Calculated properties

crystal, space group, theory, result
RbLu(SeO₄)₂, "C2/m, no. 12", r²SCAN, electron density-of-states effective mass 0.60 m_e; conduction-band effective DOS at room temperature 1.2e+19 cm^-3; energy offset of the second conduction band from the first 1.23 eV; valence-band hole effective mass 6.8 m_e; effective hole mass for density of states calculations 13 m_e; effective valence band density of states (300 K) 1.1e+21 cm^-3
Rb₃Nd₂BiSe₆, "C2/m, no. 12", r2SCAN+rVV10, electron density-of-states effective mass 1.6 m_e; conduction-band effective DOS at room temperature 5e+19 cm^-3; energy offset of the second conduction band from the first 0.21 eV; valence-band hole effective mass 1.7 m_e; effective hole mass for density of states calculations 5.8 m_e; effective valence band density of states (300 K) 3.5e+20 cm^-3
Mg₇SiN₆, "Ibam, no. 72", r²SCAN, electron density-of-states effective mass 0.28 m_e; conduction-band effective DOS at room temperature 3.7e+18 cm^-3; energy offset of the second conduction band from the first 1.69 eV; valence-band hole effective mass 1.3 m_e; effective hole mass for density of states calculations 1.3 m_e; effective valence band density of states (300 K) 3.8e+19 cm^-3
C₁₂H₁₆FeN₆O₂S₂, "P1̄, no. 2", r2SCAN+rVV10, electron density-of-states effective mass 4.5 m_e; conduction-band effective DOS at room temperature 2.4e+20 cm^-3; energy offset of the second conduction band from the first 0.59 eV; effective hole mass for density of states calculations 19 m_e; effective valence band density of states (300 K) 2.1e+21 cm^-3; energy spacing of the two uppermost valence bands 0.12 eV